AuAlSiO4 [R3c] | DFT-r2SCAN | cell volume V (hexagonal axes, Z = 18) 2262 Å³
cinnabar (mercury sulfide) | r2SCAN+D4 | cell volume V 146.3 Å³ | number of atoms in the cell 6 | volume per atom 24.38 Å³
NaCl-type lithium hydride | BLYP | cell volume V (8 atoms) 65.20 Å³
antifluorite sodium sulfide | PET-OMat-S (machine-learned potential) | cell volume V (Z = 4) 283.3 Å³ | volume per atom 23.61 Å³
LaCu3Al2 [P6/mmm] | PET-OMat-S (machine-learned potential) | cell volume V (Z = 1) 102.2 Å³
IrGe [F-43m] | HSE12 | cell volume V (8 atoms) 163.1 Å³
Cu2AlGaO4 [Imm2] | SevenNet-l3i5 (machine-learned potential) | cell volume V 344.6 Å³ | number of formula units Z 4 | volume per atom 10.77 Å³
PtCd7Si8As4P12 [P1] | r2SCANh | cell volume V 683.2 Å³ | number of atoms in the cell 32